crystal & symmetry & method & remark & result \\
\hline
CsAuCdTe$_2$ & Cmme, No. 67 & vdW-DF3-opt2 & - & unit cell volume (20 atoms) 720.4 Å³ \\
Li5ZrP3 & C2/c & PET-OMat-S (machine-learned potential) & - & unit cell volume 641.2 Å³; number of atoms in the cell 36 \\
WTaAl10 & P312 & HISS & - & unit cell volume 185.2 Å³; number of formula units Z 1; volume per atom 15.43 Å³ \\
PtTe & R-3m, No. 166 & GGA-PBEsol & - & unit cell volume (hexagonal axes, 12 atoms) 269.8 Å³ \\
Zr$_3$Nb$_2$O$_{10}$ & C2/m, No. 12 & MACE-MPA-0 (machine-learned potential) & - & unit cell volume 332.3 Å³; number of formula units Z 2 \\
SbGa$_2$AlN$_4$ & P-4m2, No. 115 & PET-OMat-S (machine-learned potential) & - & unit cell volume 103.7 Å³; number of atoms in the cell 8; volume per atom 12.97 Å³ \\
BiGaO$_3$ & R-3, No. 148 & vdW-DF3-opt2 & - & unit cell volume (hexagonal axes, 30 atoms) 433.5 Å³ \\
Gd$_2$Rh$_2$Pb & Immm, No. 71 & r²SCAN+rVV10 & - & unit cell volume (Z = 2) 217.6 Å³ \\
TlBiS4 & P4/nbm & vdW-DF3-opt2 & - & unit cell volume (Z = 2) 290.2 Å³ \\
HfTa$_3$O$_6$ & R-3, No. 148 & r2SCAN meta-GGA & - & unit cell volume (hexagonal axes) 834.0 Å³; number of formula units Z 6 \\
YNiAu & P21/c & r2SCAN meta-GGA & - & unit cell volume 223.8 Å³; number of formula units Z 4 \\
Li3Zn & Fm-3m & r2SCAN meta-GGA & - & unit cell volume 263.8 Å³; number of formula units Z 4; volume per atom 16.49 Å³ \\
CaMgIn & Pnma, No. 62 & r2SCAN meta-GGA & - & unit cell volume (12 atoms) 330.3 Å³ \\
In$_2$BN$_2$P & Imm2, No. 44 & r2SCAN meta-GGA & - & unit cell volume (Z = 2) 171.1 Å³ \\
YMn2C2 & I4/mmm & r2SCAN meta-GGA & doubtful: it relaxed to a cell whose proportions differ from the given one's by over 8% & unit cell volume 117.8 Å³; number of formula units Z 2 \\
Pb3SnS4 & R-3m & SCAN & - & unit cell volume (hexagonal axes) 619.4 Å³; number of atoms in the cell 24 \\
CoPt$_5$ & P-62m, No. 189 & GGA-PBEsol & - & unit cell volume (6 atoms) 87.17 Å³; volume per atom 14.53 Å³ \\
1T-NbTe2 & P-3m1 & r²SCAN+D3(BJ) & - & unit cell volume (3 atoms) 80.81 Å³ \\
Mg$_2$Ga$_6$N & Fm-3m, No. 225 & GGA-PBEsol & - & unit cell volume 628.9 Å³; number of formula units Z 4 \\
Nb2O5 & Cmcm & CHGNet 0.3.0+D3(BJ) (machine-learned potential) & - & unit cell volume 407.4 Å³; number of formula units Z 4 \\
WPd$_2$Ag & P4/mmm, No. 123 & EAM (force field) & - & unit cell volume (4 atoms) 65.60 Å³ \\
WMoN & P2/m & GGA-PBE & - & unit cell volume (Z = 2) 72.94 Å³ \\
normal spinel MgIn$_2$S$_4$ & - & PBEsol+D3(BJ) & - & unit cell volume 1207 Å³; number of atoms in the cell 56 \\
Nb9O21(AsO4) & C2 & r2SCAN meta-GGA & - & unit cell volume 948.5 Å³; number of atoms in the cell 70 \\
In3AlP4 & I-42m & GGA-PBEsol & - & unit cell volume 384.1 Å³; number of formula units Z 2 \\
K$_2$CrCl$_4$ & P4/mmm, No. 123 & r²SCAN+U & - & unit cell volume (Z = 1) 210.2 Å³ \\
LaCoSi3 & I4mm & r2SCAN meta-GGA & - & unit cell volume 167.2 Å³; number of atoms in the cell 10; volume per atom 16.72 Å³ \\
ZnIn$_6$SiN$_8$ & P3m1, No. 156 & GFN1-xTB (tight binding) & - & unit cell volume (16 atoms) 260.8 Å³ \\
Pt$_2$Ti$_2$GeSi$_3$ & Pm, No. 6 & PET-OMat-S (machine-learned potential) & - & unit cell volume (8 atoms) 126.6 Å³ \\
SrLu2Se4 & Fd-3m & GGA-PBEsol & - & unit cell volume (56 atoms) 1687 Å³; volume per atom 30.13 Å³ \\
Hf$_2$VPt & P4/mmm, No. 123 & MACE-MPA-0 (machine-learned potential) & - & unit cell volume 72.31 Å³; number of formula units Z 1 \\
Tl$_2$Hg$_4$AlBr$_3$Cl$_6$ & P1, No. 1 & HSEsol & - & unit cell volume 517.8 Å³; number of formula units Z 1 \\